Calculated properties

Within r2SCAN meta-GGA, monoclinic Sr6MnNb2O12 in C2/m (remark: another spin order may be lower) is found to have a magnetic moment of 5.00 μB/formula unit.